Task: estimate the DFT-HSE06 result for a (1-20) slab of Li₆Nb₂O₇ in P-1 (terminated by Li over Li₄Nb₂O₇, from the bulk band edges).
Answer: VBM depth below vacuum 3.0 eV

Q: What does DFT-HSE06 give for a (100) slab of half-Heusler ScPdSb (terminated by half a layer of Pd over ScSb, from the bulk band edges)?
A: The VBM depth below vacuum is 3.8 eV.